Compound	Symmetry	Method	Result
orthorhombic InCrSe3	Pnma	r2SCAN+rVV10	T_N 117 K; mean-field transition temperature T_MF 237 K; paramagnetic Curie–Weiss temperature 201 K; energy span of the magnon dispersion 68 meV; lowest magnon velocity 2.4 km s⁻¹
rhombohedral TlNiAsO4	R-3	r2SCAN+U	T_N 14 K; mean-field transition temperature T_MF 31 K; paramagnetic Curie–Weiss temperature -9.4 K; energy span of the magnon dispersion 9.9 meV; largest spin-wave velocity 4.0 km s⁻¹
cubic LaMnGa3	Pm-3m	r2SCAN	T_N 1000 K; mean-field transition temperature T_MF 1300 K; paramagnetic Curie–Weiss temperature -799 K; energy span of the magnon dispersion 367 meV; largest spin-wave velocity 140 km s⁻¹
orthorhombic Co2HfSi	Cmcm	r2SCAN	T_N 561 K; mean-field transition temperature T_MF 808 K; paramagnetic Curie–Weiss temperature -347 K; energy span of the magnon dispersion 577 meV; largest spin-wave velocity 120 km s⁻¹; lowest magnon velocity 72 km s⁻¹